HSE06 predicts that the (100) surface of SiSn [Pmna] (6.3 Å film, hydrogen-capped) (remark: doubtful: it includes the strain energy of another functional's geometry) has a surface formation energy with respect to the bulk and H₂ molecules of 0.155 J/m2.